{"formula": "BiMnO₅P", "sg": "P2₁/c", "case": "evaluated at temperature T = 300 K", "xc": "r2SCAN+U", "phonon thermal conductivity along the a axis [W/m-K]": 1.7, "κL along b [W/m-K]": 1.5, "κph ∥ c [W/m-K]": 1.9}
{"formula": "CuGeO₃ (copper germanate)", "sg": "P2₁/c", "case": "evaluated at temperature T = 600 K", "xc": "DFT (r2SCAN)", "phonon thermal conductivity along the a axis [W/m-K]": 5.2, "κL along b [W/m-K]": 5.4, "κph ∥ c [W/m-K]": 6.8}
{"formula": "SnTiS₃", "sg": "Pnma", "case": "evaluated at temperature T = 300 K", "xc": "r2SCAN+rVV10", "phononic part of the thermal conductivity [W/m-K]": 1.5, "κL (isotopically pure) [W/m-K]": 1.5, "κph with boundary scattering for 100 nm grains [W/m-K]": 1.2, "phonon thermal diffusivity [mm²/s]": 0.83, "ρc_v [MJ/(m³ K)]": 1.76, "anharmonic phonon linewidth as a percentage of phonon frequency (weighted by heat capacity)": 6.9}
{"formula": "Ca₃SiO₅ (tricalcium silicate)", "sg": "P6₃mc", "case": "evaluated at temperature T = 300 K", "xc": "DFT (r2SCAN)", "phonon thermal conductivity along the a axis [W/m-K]": 3.5, "κL along b [W/m-K]": 3.5, "κph ∥ c [W/m-K]": 3.6}
{"formula": "Pd₂Sr₃O₆", "sg": "C2/c", "case": "evaluated at temperature T = 300 K", "xc": "DFT (r2SCAN)", "phononic part of the thermal conductivity [W/m-K]": 5.0, "κL (isotopically pure) [W/m-K]": 5.0, "κph with boundary scattering for 100 nm grains [W/m-K]": 3.6, "phonon thermal diffusivity [mm²/s]": 2.1, "ρc_v [MJ/(m³ K)]": 2.41, "anharmonic phonon linewidth as a percentage of phonon frequency (weighted by heat capacity)": 1.5}
{"formula": "In₂BaTe₂Se₂", "sg": "Cccm", "case": "evaluated at temperature T = 300 K", "xc": "r2SCAN+rVV10", "phononic part of the thermal conductivity [W/m-K]": 1.4, "κL (isotopically pure) [W/m-K]": 1.4, "κph with boundary scattering for 100 nm grains [W/m-K]": 1.0, "phonon thermal diffusivity [mm²/s]": 1.2, "ρc_v [MJ/(m³ K)]": 1.16, "anharmonic phonon linewidth as a percentage of phonon frequency (weighted by heat capacity)": 2.2}
{"formula": "AgGeTeO₆", "sg": "C2/c", "case": "evaluated at temperature T = 600 K", "xc": "DFT (r2SCAN)", "phononic part of the thermal conductivity [W/m-K]": 4.6, "κL (isotopically pure) [W/m-K]": 4.7, "κph with boundary scattering for 100 nm grains [W/m-K]": 3.6, "phonon thermal diffusivity [mm²/s]": 1.5, "ρc_v [MJ/(m³ K)]": 3.16, "anharmonic phonon linewidth as a percentage of phonon frequency (weighted by heat capacity)": 2.4}
{"formula": "RhIn₂S₄", "sg": "Imma", "case": "evaluated at temperature T = 600 K", "xc": "DFT (r2SCAN)", "remark": "metallic, and in good metals electrons carry most of the heat; the lattice part leaves out scattering by electrons, so may be too high", "phononic part of the thermal conductivity [W/m-K]": 1.8, "κL (isotopically pure) [W/m-K]": 1.8, "κph with boundary scattering for 100 nm grains [W/m-K]": 1.4, "phonon thermal diffusivity [mm²/s]": 0.96, "ρc_v [MJ/(m³ K)]": 1.90, "anharmonic phonon linewidth as a percentage of phonon frequency (weighted by heat capacity)": 3.9}
{"formula": "IrSiTe", "sg": "P2₁/c", "case": "evaluated at temperature T = 300 K", "xc": "DFT (r2SCAN)", "phonon thermal conductivity along the a axis [W/m-K]": 24, "κL along b [W/m-K]": 30, "κph ∥ c [W/m-K]": 29}
{"formula": "Sc2(TeO3)3", "sg": "P63/m", "case": "at 300 K", "xc": "DFT (r2SCAN)", "phononic part of the thermal conductivity [W/m-K]": 1.7, "κL (isotopically pure) [W/m-K]": 1.8, "κph with boundary scattering for 100 nm grains [W/m-K]": 1.4, "phonon thermal diffusivity [mm²/s]": 0.92, "ρc_v [MJ/(m³ K)]": 1.89, "anharmonic phonon linewidth as a percentage of phonon frequency (weighted by heat capacity)": 3.2}
{"formula": "BaZn₂As₂O₈", "sg": "R-3", "case": "evaluated at temperature T = 300 K", "xc": "DFT (r2SCAN)", "phonon thermal conductivity along the a axis [W/m-K]": 2.7, "κL along b [W/m-K]": 2.7, "κph ∥ c [W/m-K]": 1.4}
{"formula": "Mn₂Na₄O₅", "sg": "Fddd", "case": "evaluated at temperature T = 600 K", "xc": "r2SCAN+U", "phonon thermal conductivity along the a axis [W/m-K]": 7.4, "κL along b [W/m-K]": 2.5, "κph ∥ c [W/m-K]": 3.7}